Formula & Space group & Method & Volume of the conventional unit cell [Å³] & Number of formula units Z \\
\hline
silver gallium sulfide & No. 38 & GGA-PBEsol & 151.6 & 2 \\